DFT results

1. Fe6Co4NiPd [C2/m]: EAM (force field) (remark: doubtful: it relaxed to a cell whose proportions differ from the given one's by over 8%) unit-cell volume (24 atoms) 280.6 Å³
2. BaTa2O6 [Pbam]: r²SCAN unit-cell volume 249.5 Å³, number of atoms in the cell 18